Simulation summary

AgMg2Pd8 [C2/m, No. 12]
functional: r2SCAN
L*: 82
CIELAB red-green coordinate a*: 0.00
CIELAB yellow-blue coordinate b*: 5
CIELAB chroma C*: 5

amorphous Ge22Sb21As18Te39
functional: r2SCAN with HSE06's shift
remark: a learned potential made the glass; this method failed a lab check: Tauc gap, between like materials
computed E_g (Tauc): 0.529 eV

Co3CuSc4 [P4/mmm, No. 123]
functional: r2SCAN
interband contribution to ε_2 at 3 eV: 15
interband contribution to ε_2 at 5 eV: 8.9

CaWON2 [P1], holes
functional: HSE06+SOC
300 K Seebeck coefficient when doped to 1e+18 carriers per cubic centimeter: 587 μV K⁻¹
300 K Seebeck coefficient when doped to 1e+19 carriers per cubic centimeter: 389 μV K⁻¹
300 K Seebeck coefficient when doped to 1e+20 carriers per cubic centimeter: 198 μV K⁻¹
300 K Seebeck coefficient when doped to 1e+21 carriers per cubic centimeter: 52 μV K⁻¹